Calculated properties

formula  space group  theory  result
VSb2F8  C2/c  r²SCAN+U  principal EFG component V_zz at the V site -1.23 ×10²¹ V/m²; EFG asymmetry parameter η at the V site 0.33; magnitude of e²qQ/h at the V site 1.54 MHz; highest zero-field quadrupole resonance frequency of the V nuclei 0.327 MHz; principal EFG component V_zz at the Sb site -36.2 ×10²¹ V/m²; EFG asymmetry parameter η at the Sb site 0.04
NiCoVS4  Imma  DFT (r2SCAN)  principal EFG component V_zz at the Ni site -0.67 ×10²¹ V/m²; EFG asymmetry parameter η at the Ni site 0.20; magnitude of e²qQ/h at the Ni site 2.64 MHz; highest zero-field quadrupole resonance frequency of the Ni nuclei 1.33 MHz; principal EFG component V_zz at the Co site -2.26 ×10²¹ V/m²; EFG asymmetry parameter η at the Co site 0.79